Calculated properties

At the PBE0 level, NaLi$_2$AlF$_6$ (sodium lithium aluminum fluoride) (space group Iba2, No. 45) shows a unit cell volume of 1782 Å³ and a number of atoms in the cell of 160. According to r2SCAN, the Hf-Ru-Ir-Al compound HfRuIrAl (space group F-43m, No. 216) has a unit cell volume of 243.9 Å³ and a number of formula units Z of 4. At the PBE+D3 level, GaInSb$_2$ (gallium indium antimonide) (space group F-43m, No. 216) shows a unit cell volume of 2109 Å³ and a number of formula units Z of 16. According to PBEsol, the Sc-Os-Ru-Au compound Sc$_6$Os$_3$RuAu$_2$ (space group I4mm, No. 107) has a unit cell volume (24 atoms) of 404.4 Å³. At the r2SCAN level, MgZnCuInS$_4$ (space group I-4, No. 82) shows a unit cell volume (16 atoms) of 338.3 Å³. According to r2SCAN, CeSc$_2$In$_9$(BO$_3$)$_{12}$ (space group P312, No. 149) has a unit cell volume (60 atoms) of 639.6 Å³. At the HSE06 level, ordered WSe$_{1.5}$S$_{0.5}$ (space group P6$_3$/mmc, No. 194) shows a unit cell volume (24 atoms) of 540.0 Å³. At the PET-OMat-S (machine-learned potential) level, BaSrZnN$_2$ (barium strontium zinc nitride) (space group I4mm, No. 107) shows a unit cell volume of 214.6 Å³ and a number of formula units Z of 2. At the r2SCAN level, TiV$_2$GaC$_2$ (titanium vanadium gallium carbide) (space group P6$_3$/mmc, No. 194) shows a unit cell volume (Z = 2) of 135.2 Å³ and a volume per atom of 11.27 Å³. According to r2SCAN, the Co-Ni-Rh compound Co$_2$Ni$_5$Rh$_4$ (space group C2/m, No. 12) has a unit cell volume of 264.0 Å³ and a number of formula units Z of 2. At the LDA level, GeSi$_2$ (space group I-4m2, No. 119) shows a unit cell volume (Z = 4) of 247.9 Å³. According to PBE+U, Mn$_2$VP$_2$O$_9$ (space group I4cm, No. 108) has a unit cell volume of 805.3 Å³ and a number of formula units Z of 4. According to r2SCAN, NbPd2Zn3 (space group P4/mmm) has a unit cell volume (Z = 1) of 87.60 Å³ and a volume per atom of 14.60 Å³. At the LDA level, BaTaNb$_2$O$_6$ (barium tantalum niobium oxide) (space group Cm, No. 8) shows a unit cell volume (Z = 2) of 253.6 Å³. At the PBEsol level, HfIrSb (hafnium iridium antimonide) (space group P-42m, No. 111) shows a unit cell volume (Z = 4) of 252.6 Å³. At the PET-OMAD-S (machine-learned potential) level, Ti2HfMoSi4 (space group Pmm2) (remark: doubtful: it relaxed to a cell whose proportions differ from the given one's by over 8%) shows a unit cell volume of 121.6 Å³, a number of atoms in the cell of 8 and a volume per atom of 15.20 Å³. At the r2SCAN+rVV10 level, MgCd3Te4 (space group P-43m) shows a unit cell volume of 274.6 Å³ and a number of formula units Z of 1. According to PBEsol, KLiMn$_2$O$_5$ (potassium lithium manganese oxide) (space group P1, No. 1) has a unit cell volume (Z = 2) of 206.3 Å³. At the SevenNet-l3i5 (machine-learned potential) level, KLaHfTiO6 (space group F-43m) shows a unit cell volume of 523.6 Å³ and a number of formula units Z of 4. At the LDA level, rhombohedral perovskite mercury titanate (space group R-3c, No. 167) shows a unit cell volume (hexagonal axes, 30 atoms) of 329.7 Å³. According to r2SCAN+rVV10, Ca$_3$Si$_2$P$_4$ (space group P2$_1$/c, No. 14) has a unit cell volume of 779.0 Å³, a number of formula units Z of 4 and a volume per atom of 21.64 Å³. At the PET-OMat-S (machine-learned potential) level, TaTiHfNb$_3$Si$_4$ (space group Pm, No. 6) shows a unit cell volume of 161.9 Å³, a number of formula units Z of 1 and a volume per atom of 16.19 Å³. According to r2SCAN+rVV10, Sc$_3$Ni$_4$Si$_4$ (scandium nickel silicide) (space group Immm, No. 71) has a unit cell volume of 308.0 Å³, a number of atoms in the cell of 22 and a volume per atom of 14.00 Å³. According to PET-OMAD-S (machine-learned potential), CuAu-ordered copper indium sulfide (space group P-4m2, No. 115) has a unit cell volume (4 atoms) of 83.08 Å³. At the SCAN+rVV10 level, the Ti-Ta-W-Cu compound TiTaWCu (space group F-43m, No. 216) shows a unit cell volume of 243.8 Å³ and a number of formula units Z of 4. According to r2SCAN, Zn2Sn2Bi2PAs (space group P1) has a unit cell volume (8 atoms) of 229.9 Å³. According to BEEF-vdW, C14 HfAl$_2$ has a unit cell volume (12 atoms) of 207.1 Å³. According to LDA, SbSe$_2$ (space group R-3m, No. 166) (remark: doubtful: it relaxed to a cell whose proportions differ from the given one's by over 8%) has a unit cell volume (hexagonal axes, Z = 6) of 446.1 Å³ and a volume per atom of 24.79 Å³. According to PET-OMAD-S (machine-learned potential), InGaAsP (space group Pmm2) has a unit cell volume of 95.99 Å³ and a number of formula units Z of 1. At the vdW-DF2 level, the Re-Ag compound ReAg$_8$ (space group I4/mmm, No. 139) shows a unit cell volume of 354.4 Å³, a number of formula units Z of 2 and a volume per atom of 19.69 Å³. At the CHGNet 0.3.0 (machine-learned potential) level, SrFe2ZrO6 (space group R32) shows a unit cell volume (hexagonal axes) of 355.4 Å³ and a number of atoms in the cell of 30. At the PBE level, zinc-blende boron nitride shows a unit cell volume (8 atoms) of 47.49 Å³.